When GeNbO4 [I41md] is calculated with r²SCAN, the shear modulus is 116 GPa and the Young's modulus is 300 GPa. We ran r²SCAN on KAu(IO₃)₄ [P1] and found that its shear modulus is 15.1 GPa, its Young's modulus is 36.2 GPa, its Poisson ratio is 0.20, its density is 5.20 g/cm³, its hydrostatic bulk modulus is 18.9 GPa and its universal anisotropy index is 1.3. When Zr₇N₈ [P-1] is calculated with r²SCAN, the shear modulus is 153 GPa and the Young's modulus is 377 GPa. When KSb(PO₄)₂ [R-3] is calculated with r²SCAN, the shear modulus is 29.3 GPa, the Young's modulus is 65.8 GPa, the Poisson ratio is 0.12, the density is 3.47 g/cm³, the hydrostatic bulk modulus is 22.6 GPa and the universal anisotropy index is 2.8.